Task: estimate the PBEsol result for cubic GeS (Fm-3m, no. 225).
Answer: cell volume V (Z = 4) 151.5 Å³ and volume per atom 18.94 Å³